Computed values

compound & space group & case & theory & remark & result \\
\hline
C6H4S4 & P-1 & at 1.5 GPa & PBEsol+D3(BJ) & - & calculated minimum vertical band gap 1.416 eV \\
BaO3 & Aea2, orthorhombic & - & DD-r2SCANH & - & calculated electronic band gap 6.2 eV \\
YCoC2 & Amm2, orthorhombic & - & PET-OMAD-S (machine-learned potential) & - & shear modulus (VRH average) 93.38 GPa; aggregate Young's modulus Y (VRH) 238.0 GPa; Poisson's ratio (Voigt–Reuss–Hill average) 0.274; polycrystalline P-wave velocity 6.998 km/s; v_t (polycrystal) 3.904 km/s; θ_D from elastic constants 570.9 K \\
NH4SmHP3O10 & P-1, triclinic & - & r2SCAN+rVV10 & - & elastic constant C44 28.2 GPa; elastic constant C55 29.3 GPa; elastic constant C66 31.6 GPa; elastic constant C14 6.6 GPa; elastic constant C15 -7.0 GPa; elastic constant C16 -4.8 GPa \\
Ba2Y2CuPtO8 & Pnma, orthorhombic & - & DFT-r2SCAN & - & closest Cu–O contact distance 1.97 Å; closest Pt–O contact distance 2.02 Å; closest Y–O contact distance 2.24 Å; closest Ba–O contact distance 2.63 Å \\
fcc Ag(100)/tetragonal CaO2(001) & - & - & r2SCAN+rVV10 & this method failed a lab check: work of separation & work of interfacial separation 1.17 J m⁻² \\
CNS2F5 & P-1, triclinic & - & r2SCAN+rVV10 shifted to the HSE06 gap & - & calculated absorption onset relative to the band gap 0.07 eV; photon energy hν at the 10 per micron onset of direct absorption 4.65 eV; direct contribution to the absorption coefficient at 589 nm 0.00 per μm; photovoltaic efficiency limit of a 0.5 μm film from direct optical transitions 0.0 % \\
beta-silicon nitride & - & P at the Si position complexed with B at the Si position (P_Si–B_Si) & DFT-HSE06 & - & binding energy for B_Si⁰ + P_Si⁺¹ -> (B_Si-P_Si)⁺¹ (energy cost of separating the pair) 0.21 eV; binding energy for B_Si⁻¹ + P_Si⁺¹ -> (B_Si-P_Si)⁰ (energy cost of separating the pair) 0.71 eV; binding energy for B_Si⁻¹ + P_Si⁻¹ -> (B_Si-P_Si)⁻² (energy cost of separating the pair) -0.11 eV \\
Fe5Ga & P-3m1, trigonal & - & BEEF-vdW & - & volume per atom 12 Å^3/atom \\
Fe2Ni3Rh3 & Pmmm, orthorhombic & - & r2SCAN+SOC & - & anisotropy constant K 0.90 MJ/m³; E_MAE 0.11 meV per magnetic atom; anisotropy field 1.8 T; magnetic hardness parameter κ 0.83; theoretical limit of the magnetic energy product (BH)_max 323 kJ/m³; spin-only saturation magnetization μ₀M_s 1.27 T \\
germanium diselenide & I-42d, tetragonal & +0.8% biaxial strain in the (001) plane & DFT-PBEsol & - & electron effective mass 0.55 m_0 \\
CsPuSnSe3 & P2_1/m, monoclinic & - & r2SCAN+rVV10 shifted to the HSE06 gap & - & calculated absorption onset relative to the band gap 0.37 eV; photon energy hν at the 10 per micron onset of direct absorption 2.88 eV; direct contribution to the absorption coefficient at 589 nm 4.0 per μm; photovoltaic efficiency limit of a 0.5 μm film from direct optical transitions 22.2 % \\
Rb2TeCl4Br2 & I4/mmm & - & OFR2 & - & hole effective mass (harmonic mean over directions) 1.276 m_0 \\
LaAg2Ga3 & P6/mmm, hexagonal & - & DFT-r2SCAN & - & modulus of rigidity 38 GPa; Young modulus 100 GPa \\
CaBi2Ta2O9 & Cmc21 & O vacancy, site 4a at 0 0.33 0.43, in the growth that favours it most & r2SCAN with HSE06 band edges & further charges may be stable & formation energy E_f of the defect with charge +2 for a Fermi level at the top of the valence band -3.43 eV; formation energy E_f of the defect with charge +1 for a Fermi level at the top of the valence band 0.26 eV; formation energy E_f of the defect with charge 0 for a Fermi level at the top of the valence band 4.29 eV \\
ZnGeO3 & Amm2 & - & DFT-r2SCAN & - & lowest q = 0 optical phonon frequency ν_opt (minus sign if imaginary) 48.96 cm-1; mean electronic dielectric constant ε_∞ 3.106; isotropically averaged refractive index n(λ → ∞) 1.762 \\